AuYS$_{2}$ (#12), on the lattice of YAuSe2
functional: G0W0+BSE
E$_{b}$^exc of the direct-exciton ground state: 0.413 eV
n at 589 nm including e–h interaction: 2.592